Calculated properties

| formula | space group | functional | result |
|---|---|---|---|
| Ag7Tl | Fm-3m, no. 225 | DFT-PBEsol | cell volume 559.9 Å³; number of atoms in the cell 32; volume per atom 17.50 Å³ |
| LiO4ScSi | Cmcm, no. 63 | DFT-r2SCAN | conventional cell volume (28 atoms) 291.8 Å³ |
| NiPd3Ge2Si2 | Pm | RPBE | cell volume V (Z = 1) 125.1 Å³ |
| TaWC2 | P63/mmc | DFT-r2SCAN | unit cell volume 85.44 Å³; number of atoms in the cell 8 |